LaCoSi (space group P4/nmm)
functional: PBE
volume of the unit cell (6 atoms): 120.5 Å³
volume per atom: 20.08 Å³

Cu2PbP2Cl2 (space group Fmm2)
functional: PBE+D3(BJ)
volume of the unit cell: 617.0 Å³
number of formula units Z: 4

ZnBeTe2 (space group Pna21)
functional: HSE06
volume of the unit cell (Z = 4): 407.0 Å³

Zr5CuSn3 (space group P63/mcm)
functional: r2SCAN
volume of the unit cell (18 atoms): 380.3 Å³
volume per atom: 21.13 Å³

VFe2Cu (space group I-4m2)
functional: MACE-MPA-0 (machine-learned potential)
volume of the unit cell (Z = 2): 93.73 Å³

GeCSi6 (space group Cm)
functional: optB88-vdW
volume of the unit cell (Z = 2): 302.7 Å³

Zn5S3Te2 (space group R3m)
functional: PBE
volume of the unit cell (hexagonal axes): 712.5 Å³
number of formula units Z: 3

Mg3Bi2 (space group C2/m)
functional: PBEsol
volume of the unit cell: 275.3 Å³
number of atoms in the cell: 10

Pb3Ge7 (space group R3m)
functional: PBEsol
volume of the unit cell (hexagonal axes, 30 atoms): 839.6 Å³

ordered Sr0.5Ca0.5O (space group R-3m)
functional: r²SCAN+rVV10
volume of the unit cell (hexagonal axes, 12 atoms): 183.4 Å³
volume per atom: 15.28 Å³

NaNiF3 (space group Pm-3m)
functional: r²SCAN+U
volume of the unit cell (5 atoms): 61.00 Å³
volume per atom: 12.20 Å³

NiPt (space group Pm-3m)
functional: SevenNet-0 (machine-learned potential)
volume of the unit cell: 26.58 Å³
number of atoms in the cell: 2